Simulation summary

compound, symmetry, system, functional, remark, result
Co2NiSe6, "C2/m, #12", -, r²SCAN+rVV10, elastically unstable, stiffness coefficient c44 25.3 GPa; stiffness coefficient c55 12.2 GPa; stiffness coefficient c66 -7.2 GPa; stiffness coefficient c15 -2.0 GPa; stiffness coefficient c25 -19.1 GPa; stiffness coefficient c35 -17.3 GPa
NbS4I, "C2/c, #15", -, r²SCAN+rVV10, -, avg. Bader vol. (Nb) 12.1 Å^3; avg. Bader vol. (S) 25.2 Å^3; avg. Bader vol. (I) 42.0 Å^3
Rh3FeCu2O7, "R3m, #160", -, r²SCAN+U, -, formation enthalpy -1.0 eV/atom
Ag2PbSeTe2, Cmc21, -, PET-MAD-S 1.6 (machine-learned potential), -, lowest Γ-point phonon frequency excluding acoustic modes (imaginary reported as negative) 21.02 1/cm
ZnFe2Y5, "I4/mcm, #140", -, r²SCAN, -, Fe–Fe nearest-neighbor distance 2.28 Å; first-neighbor distance r(Y–Fe) 3.00 Å; first-neighbor distance r(Y–Zn) 3.15 Å
ThGeO4, I41/amd, -, r²SCAN, -, occupation n_4p per Ge atom 0.9; Ge 4p-band center vs. VBM (occupied states) -3.56 eV; occupation n_2p per O atom 4.9; O 2p-band center vs. VBM (occupied states) -1.85 eV
ZnCu2SiSe2S2, "C2, #5", F atom occupying a S lattice site (FS), HSE06, -, (1+/1-) charge transition level above the VBM 1.54 eV; (1+/1-) charge transition level below the CBM 0.52 eV
Sc2BiTeO8, "Cmmm, #65", -, r²SCAN, -, occupation n_6s per Bi atom 1.5; occupied Bi 6s band center relative to the Fermi level -8.84 eV; occupation n_6p per Bi atom 1.2; occupied Bi 6p band center relative to the Fermi level -5.08 eV; occupation n_3d per Sc atom 1.1; occupied Sc 3d band center relative to the Fermi level -3.91 eV